Simulation summary

- Ga1 Si1 Te1 in No. 166: r2SCAN+rVV10 volume 26.6 A^3/atom
- Fe3 Li2 O5 in No. 63: r2SCAN+U maximum on-site magnetic moment 3.94 μ_B, net magnetization 0.00 T, min(E_non-FM) − EFM -135 meV per magnetic atom
- Ca1 S3 Ti1 in No. 62: HSE06 + SOC relaxation-time-normalized electrical conductivity of the undoped crystal at 600 K 0.00050 ×10¹⁸ per Ω m s, relaxation-time-normalized electrical conductivity of the undoped crystal at 900 K 0.024 ×10¹⁸ per Ω m s
- Sn15.6Si9.4W6.2O68.8 glass: r2SCAN+rVV10 (remark: a learned potential made the glass; this method failed its lab check; its conductivities tend to be low) kAF (T = 600 K) 0.593 W m-1 K-1
- Co1 Sb2 U1 in No. 129: DFT-PBEsol (remark: not the ground state) volume 20.2 A^3/atom
- CaRhP in I41md, (110) surface, 10.2 Å film: DFT-PBEsol E_surf 1.19 J/m^2
- Ge1 Te2, (001) film, thickness ~12 Å, S replacing the outermost Te atoms: DFT-r2SCAN IP 5.40 eV
- Ga3 Pt1 Ru2 in No. 65: DFT-r2SCAN formation energy from the elements -0.50 eV/atom